Simulation summary

Calculations on ZrCu [Cmmm, #65] with PBEsol yield a unit cell volume (Z = 4) of 132.9 Å³. With r²SCAN, we obtain for Y₂Fe₃CoSi₄ [P4/nmm, #129] a unit cell volume (20 atoms) of 305.6 Å³ and a volume per atom of 15.28 Å³. Calculations on VMoC [P3m1, #156] with MACE-MPA-0 (machine-learned potential) yield a volume of the unit cell of 35.08 Å³ and a number of formula units Z of 1. Calculations on GdVO₄ [I4₁/amd, #141] with PBE0 yield a cell volume of 329.8 Å³ and a number of formula units Z of 4.